Formula & Space group & Method & Result \\
\hline
C$_8$H$_8$Cu$_3$Na$_2$O$_{16}$ & P-1, #2 & r²SCAN+U+rVV10 & main component V$_{zz}$ of the EFG tensor at Na -0.68 ×10²¹ V/m²; η$_Q$(Na) 0.53; Na NQCC (absolute value) 1.72 MHz; highest zero-field quadrupole resonance frequency of the Na nuclei 0.897 MHz \\
La$_2$Mn$_3$Cu$_9$P$_7$ & P-6, #174 & r2SCAN & ε$_2$ at 0.5 eV excluding the intraband (Drude) term 11; ε$_2$ at 0.75 eV excluding the intraband (Drude) term 11; ε$_2$ at 1 eV excluding the intraband (Drude) term 13; ε$_2$ at 1.25 eV excluding the intraband (Drude) term 18; ε$_2$ at 1.5 eV excluding the intraband (Drude) term 20; ε$_2$ at 2 eV excluding the intraband (Drude) term 22 \\
La2Pd5Au12 & R-3m & r2SCAN & main component V$_{zz}$ of the EFG tensor at La 4.16 ×10²¹ V/m²; η$_Q$(La) 0.00; La NQCC (absolute value) 20.7 MHz; highest zero-field quadrupole resonance frequency of the La nuclei 4.44 MHz \\
MgGa$_5$O$_8$ & F-43m, #216 & r2SCAN & visible light transmission (VLT) through a 10 nm film 91 %; mean imaginary dielectric constant ε₂ due to interband transitions at wavelengths of 800 to 2500 nm 0.89 \\